Q: What does r²SCAN give for Ta$_{3}$Si$_{2}$N (P4$_{1}$32)?
A: The total spin moment per formula unit is 0.00 μB.

Task: estimate the r²SCAN+rVV10 result for Be$_{5}$PoTe$_{4}$ (R3m).
Answer: net magnetisation per formula unit 0.00 μB

Task: estimate the PBEsol+SOC result for Pt$_{5}$NiZn$_{4}$ (P4/mmm) (remark: another spin order may be lower).
Answer: net magnetic moment 0.87 μB/formula unit

Q: What does HSE06 give for Ca3W2O9 (R-3c)?
A: The magnetic moment is 0.00 μB per formula unit.

Task: estimate the r²SCAN result for CaY$_{5}$Al$_{3}$ (Pnma) (remark: the magnetic order is undecided).
Answer: net moment per formula unit 0.00 μB

Task: estimate the r²SCAN+rVV10 result for CuZn$_{2}$Ga (Pmm2).
Answer: net magnetic moment 0.00 μB per formula unit

Q: What does WC give for CoAgAl$_{2}$ (P4/mmm)?
A: The magnetic moment is 0.50 μB per formula unit.

Task: estimate the r²SCAN result for BaY$_{2}$MnO$_{5}$ (Immm) (remark: another spin order may be lower).
Answer: magnetic moment per formula unit 4.72 μB

Q: What does r²SCAN+rVV10 give for Cr3BS6 (Pnma)?
A: The total spin moment is 0.00 μB per formula unit.

Task: estimate the r²SCAN+U result for Fe$_{3}$OF$_{5}$ (Pmn2$_{1}$).
Answer: total spin moment 0.00 μB/formula unit

Task: estimate the r²SCAN result for Co18Ni14IrCu11 (R3m) (remark: the magnetic order is undecided).
Answer: total spin moment 42.70 μB per formula unit

Q: What does LDA give for FeNbSe$_{4}$ (P$\bar{6}$m2) (remark: another spin order may be lower)?
A: The magnetic moment per formula unit is 1.47 μB.

Task: estimate the r²SCAN result for UV2O8 (Cmm2).
Answer: total magnetic moment 0.00 μB/formula unit

Task: estimate the vdW-DF2 result for Magnéli phase Ti$_{4}$O$_{7}$.
Answer: total spin moment per formula unit 0.98 μB

Q: What does r²SCAN give for SrCr2SnO6 (Amm2) (remark: another spin order may be lower)?
A: The net magnetic moment is 5.26 μB per formula unit.

Q: What does r²SCAN0 give for rock-salt BaO?
A: The magnetic moment per formula unit is 0.00 μB.